DFT results

Within r²SCAN+rVV10, Bi4GeTe7 (P-3m1) is found to have a unit cell volume of 402.1 Å³ and a number of atoms in the cell of 12.

Within DFT (r2SCAN), VCr2C2 (Cmcm, no. 63) is found to have a cell volume of 192.4 Å³ and a number of formula units Z of 4.